r²SCAN + spin-orbit coupling predicts that MgCrP₂O₇ (space group P1̄) has a magnetic anisotropy constant K of 0.53 MJ/m³, a MCA energy of 0.40 meV per magnetic atom, a magnetocrystalline anisotropy field μ₀H_A of 3.5 T, a dimensionless magnetic hardness (κ) of 2.13, a BH_max limit of 29 kJ/m³ and a spin-only saturation magnetization μ₀M_s of 0.38 T.
r²SCAN + spin-orbit coupling predicts that (H3O)C2O2Cl3·5H2O (space group P-1) has a valence-band spin splitting of 0.00 meV, a valence-band spin-splitting coefficient α of 0.00 eV Å, a conduction band spin-splitting energy of 0.00 meV and a linear spin-splitting coefficient of the conduction band of 0.00 eV Å.
r²SCAN+rVV10 predicts that Mg(NH3)2I2 (space group C2/m) has a formation energy relative to the convex hull of 0.0 meV atom⁻¹, a cohesive energy of the solid of 3.29 eV/atom, a density of 3.13 g/cm^3 and an energy of formation including the spin-orbit interaction of -0.712 eV/atom.
r²SCAN with HSE06 band edges predicts that Mn(Mg) in CaMg₃SiN₄ (space group I4₁/a) (Wyckoff site 16f, x = 0.02, y = 0.09, z = 0.06) has a (3+/2+) level relative to the valence band maximum of 0.38 eV, a (3+/2+) level's depth below the conduction band minimum of 3.33 eV, a (0/-) level relative to the valence band maximum of 3.32 eV and a (0/-) level's depth below the conduction band minimum of 0.38 eV.
HSE06 gives AgPt₂Se₃ (space group P3̄m1) a computed Eg^dir of 0.77 eV, a computed band gap with SOC of 0.56 eV and a computed minimum direct band gap with spin-orbit coupling of 0.79 eV.
r²SCAN+U gives ErNi₂ScO₅ (space group Cmcm) (remark: 4f moments left out) a total magnetic moment per atom of 0.0 μB per atom.
HSE06 gives neutral Naᵢ in NaTi₅Se₈ (space group C2/m) (28-atom simulation cell) a D(E) averaged from about 0.4 eV below to about 0.4 eV above EF of 0.398 states/eV per atom.
r²SCAN gives Ag₂CdSiSe₂S₂ (space group Fmm2) an electron–LO-phonon coupling constant αe of 0.497, a polaron binding energy for electrons of 13 meV, a m*_pol (electron) of 0.18 mₑ, an αh of 1.18, a binding energy of the hole polaron of 31 meV and a m* (hole polaron) of 1.0 mₑ.
r²SCAN shifted to the HSE06 gap predicts that K₄U₃O₈(AsO₄)₂ (space group P2₁/c) has a direct absorption edge (α = 1 μm⁻¹) of 4.03 eV, a computed optical absorption onset relative to Eg of 0.03 eV, a direct absorption edge (α = 10 μm⁻¹) of 4.47 eV, a direct absorption coefficient at 589 nm of 0.00 per μm and a limiting efficiency of a 0.5-micrometre-thick solar cell based on the direct absorption spectrum of 0.0 %.
r²SCAN predicts that Sc₄GeS₃ (space group R3̄m) has a density of 3.88 g/cm^3, a formation energy with respect to competing phases of 42 meV atom⁻¹ and a DOS at the Fermi level of 0.34 per eV per atom.
r²SCAN+rVV10 predicts that the (11-20) surface of InPaO3 (space group R3m) has a surface energy σ of 0.9 J m-2.
r²SCAN predicts that LaMgZn₂ (space group P6₃/mmc) has a ⟨V_Bader⟩(La) of 24.6 Å^3, a ⟨V_Bader⟩(Mg) of 10.0 Å^3 and a ⟨V_Bader⟩(Zn) of 27.6 Å^3.
r²SCAN predicts that Nb₃V₅Ag (space group Imm2) has a D(E) averaged from about 0.2 eV below to about 0.2 eV above EF of 1.004 states/eV per atom.
HSE06 + spin-orbit coupling gives holes in CaCl2·6H2O (space group P321) a maximum PF/τ at 300 K of 18 ×10¹⁰ W/(m K² s), a maximum PF/τ at 600 K of 29 ×10¹⁰ W/(m K² s) and a maximum PF/τ at 900 K of 32 ×10¹⁰ W/(m K² s).
r²SCAN with HSE06 band edges predicts that Tm on Y's site in YWN3 (space group C2/c) (site 4e at 0 0.09 0.25) (remark: 4f levels left out) has a (+/0) level relative to the valence band maximum of 0.01 eV and a (+/0) level's depth below the conduction band minimum of 3.37 eV.
r²SCAN gives Cu₂Ti₃O₈ (space group C2/m) (temp. 300 K) a median heat-carrier MFP of 6.8 nm, a median heat-carrier speed of 3.1 km/s and a τ_median of heat-conducting phonons of 2.0 ps.
r²SCAN gives Y₇ScO₁₂ (110) (space group C2/c) (outermost layer YO₂, subsurface Sc₂O₂ and, on the other side, outermost layer YO₃, subsurface Y₂O₃) a mean surface excess energy per unit area of 1.32 J m-2, an E − E_VBM of occupied surface states of 0.40 eV, a lowest empty surface level below the bottom of the conduction band of 0.69 eV and a tensile surface stress averaged over both faces and all in-plane directions of 0.2 N/m.
r²SCAN predicts that Ba₃ZrSn₂O₉ (101̄0) (space group P3̄m1) (outermost layer half a layer of O, subsurface BaSnO, 2 O and BaZrO) has an outward displacement of the outermost O atoms relative to the slab centre of 0.44 Å.
r²SCAN + spin-orbit coupling predicts that AuAlTe (space group C2/m) (remark: The undoped crystal's own electrons and holes change the coefficient by 10 μV/K or more up to 10²⁰ per cm³ at 300 K, up to 10²⁰ at 600 K and up to 10²⁰ at 900 K, and the second set's often at heavier doping and lower temperature too. Those values, of which some even have their sign reversed, hang on the overlap, and on giving electrons and holes the same relaxation time. r2SCAN can close a real gap. HSE06 gives these bands no gap) has a ratio of electrical conductivity to relaxation time at 300 K without doping of 48 ×10¹⁸ per Ω m s, a ratio of electrical conductivity to relaxation time at 600 K without doping of 52 ×10¹⁸ per Ω m s and a ratio of electrical conductivity to relaxation time at 900 K without doping of 57 ×10¹⁸ per Ω m s.
PBEsol gives ZrSn6 (space group Fm-3m) a mean atomic volume of 26 Å³/atom.
r²SCAN predicts that Ta₂FePdSn₂ (space group I4̄2d) has a shear modulus μ of 77.0 GPa, a Young's modulus E of 201 GPa, a Poisson's ratio of 0.30, a density of 11.3 g/cm^3, a bulk modulus B of 171 GPa and an elastic anisotropy index Aᵁ of 0.01.
r²SCAN predicts that Ca₂LaAg₂ (space group P4/mbm) has a compression modulus of 38 GPa.
r²SCAN with HSE06 band edges gives Cuᵢ in Mo₂O₄(P₂O₇) (space group Pnma) (defect formation energy minimized over growth conditions) (remark: further charges may be stable) a ΔHf (EF = E_VBM + Eg/2) of 0.32 eV.
r²SCAN gives FeRh₄CuIn₂ (space group P4/mmm) a relative change in magnetic moment per unit volumetric strain, (dM/M)/(dV/V) of 0.34 and a bulk modulus B of 189 GPa.